DFT results

| Compound | Symmetry | Case | Theory | Remark | Result |
|---|---|---|---|---|---|
| MgInAlTe4 | No. 82 | - | r2SCAN+rVV10 and r2SCAN | signs depend on the cell's orientation | d14 5.0 pC/N; d15 0.9 pC/N; d31 -1.2 pC/N; d36 6.7 pC/N |
| CaCu2P2 | No. 164 | - | DFT-PBEsol | - | formation energy from the elements -0.5 eV per atom |
| BiPt2P7F24 | No. 160 | (11-23) surface | r2SCAN+rVV10 | - | specific surface energy 0.1 J m-2 |
| P42/mnm MgF2(110) on I4/mmm Bi2O2Se(101) | - | - | r2SCAN+rVV10 | - | work of separation (WoS) 0.42 J m-2; shortest interatomic distance across the interface 1.99 Å; dipole potential step across the interface 1.08 eV |